DFT results

Ca$_{2}$Rh$_{4}$Sn$_{3}$Zn (space group P$\bar{4}$m2); r²SCAN; zz component of the Ca electric-field-gradient tensor in its principal axis system 0.48 ×10²¹ V/m²; asymmetry parameter of the electric field gradient at Ca 0.47; magnitude of the Ca quadrupole coupling constant 0.474 MHz; highest zero-field quadrupole resonance frequency of the Ca nuclei 0.099 MHz; zz component of the Zn electric-field-gradient tensor in its principal axis system 1.64 ×10²¹ V/m²; asymmetry parameter of the electric field gradient at Zn 0.00
B$_{4}$TiZr (space group Immm); r²SCAN; zz component of the Zr electric-field-gradient tensor in its principal axis system 3.50 ×10²¹ V/m²; asymmetry parameter of the electric field gradient at Zr 0.33; magnitude of the Zr quadrupole coupling constant 14.9 MHz; highest zero-field quadrupole resonance frequency of the Zr nuclei 4.38 MHz; zz component of the Ti electric-field-gradient tensor in its principal axis system 2.63 ×10²¹ V/m²; asymmetry parameter of the electric field gradient at Ti 0.02